PaCsO3 [No. 194] by r²SCAN -> bulk elastic modulus 104 GPa
amorphous hafnium tantalum oxide (Ta/(Hf+Ta) = 0.05) by r2SCAN+rVV10 (remark: a learned potential made the glass) -> dens. 9.338 g cm⁻³, modulus of elasticity 140.347 GPa, avg. CN of cations 6.348, bond length (mean) 2.097 Å, formation energy -3.684 eV per atom
Si2BP [No. 122], (101) slab, top layer half a layer of Si, then P by r²SCAN -> bulk CBM minus lowest unoccupied surface-state energy 0.29 eV, directionally averaged tensile surface stress 4.4 N/m
TmMoO4 [C2/c] by r2SCAN+U shifted to the HSE06 gap -> n(589 nm) at 13° from the b axis 2.32, 589 nm refractive index along an indicatrix axis inclined at 47° to a 2.33, principal refractive index at 589 nm (axis inclined 5° to c) 2.49
HfZrCo2Zn [Imm2] by r²SCAN -> EFG Vzz (Hf) 5.27 ×10²¹ V/m², asymmetry parameter η of the Hf EFG tensor 0.49, Hf quadrupolar coupling magnitude 429 MHz, highest Hf NQR frequency 89.7 MHz, EFG Vzz (Zr) 2.07 ×10²¹ V/m², asymmetry parameter η of the Zr EFG tensor 0.70
Cu3Au-type Pt3Ti, uniaxial [111] strain of +2% by HSE06 -> lowest q = 0 optical phonon frequency ν_opt (minus sign if imaginary) 88.46 1/cm
Ag3ZrBr2Cl6 [C2/m] by r2SCAN+rVV10 -> DOS(EF) 0.56 per eV per atom
Mo16Ti4AlS32 [No. 215] by r²SCAN -> bulk elastic modulus 98 GPa
HfZrO4(001) (P21) [ferroelectric hafnia (100)] with a RhF3(01-12) (R-3c) overlayer by r2SCAN+rVV10 -> work of interfacial separation 2.31 J m⁻², shortest nearest-neighbor distance across the interface 2.00 Å, interface dipole potential 0.73 eV
ZnNi2TiLa [No. 119] by SevenNet-l3i5 (machine-learned potential) -> bulk elastic modulus 110 GPa
D019 ZrNi3 [P63/mmc] by r²SCAN -> electron–phonon coupling constant λ 0.15, Σλ_ν/λ for the three lowest phonon branches (ν = 1–3) 26 %, superconducting Tc 0.00 K, anisotropic Tc 0.00 K, renormalized Sommerfeld coefficient γ0(1 + λep) 5.6 mJ/(K² mol of formula units), N_↑(EF) + N_↓(EF) 0.51 per eV per atom
CuPbNaS2 [No. 13] by r²SCAN -> theoretical minimum direct band gap with spin-orbit coupling 1.77 eV
double perovskite SmSr2SbO6, missing oxygen atom (VO), on the 4e position, fractional coordinates 0.18, 0.03, 0.27 by r2SCAN with HSE06 band edges (remark: further charges may be stable) -> number of unpaired electrons per defect of charge +2 0.00, number of unpaired electrons per defect of charge +1 1, number of unpaired electrons per defect of charge 0 0.00
CuPd [P3m1] by HSE06 -> density of states within about 0.2 eV of the Fermi energy 0.412 states/eV per atom, mean Fermi speed 7.102 10⁵ m/s
Ba2SiSe4 [No. 11], substitutional nitrogen on the selenium site (NSe), Wyckoff position 4f (0.01, 0.51, 0.28), growth conditions most favorable for the defect by r2SCAN+rVV10 with HSE06 band edges (remark: further charges may be stable) -> energy of formation for net charge +1 with the electron chemical potential at the VBM 4.05 eV, energy of formation for net charge 0 with the electron chemical potential at the VBM 3.18 eV, energy of formation for net charge -1 with the electron chemical potential at the VBM 4.08 eV
SnPt2SrSb [No. 11], 121Sb Mössbauer parameters by r²SCAN -> Sb Mössbauer isomer shift with respect to InSb 1.37 mm/s, nuclear quadrupole coupling constant of antimony -1.72 mm/s, EFG Vzz (Sb) 3.92 ×10²¹ V/m², asymmetry parameter η of the Sb EFG tensor 0.19